| crystal | symmetry | method | result |
|---|---|---|---|
| Zr3N3I2Cl2 | P1 | r2SCAN+rVV10 | volume of the unit cell 458.2 Å³; number of formula units Z 2 |
| Zn$_{2}$AuPt | I4/mmm, no. 139 | DFT (r2SCAN) | volume of the unit cell 118.6 Å³; number of formula units Z 2 |
| CaBe2N2 | I4/mcm | DFT (PBEsol) | volume of the unit cell 206.9 Å³; number of formula units Z 4 |
| Pb2SeTe | P4/mmm | GFN1-xTB (tight binding) | volume of the unit cell 113.2 Å³; number of atoms in the cell 4 |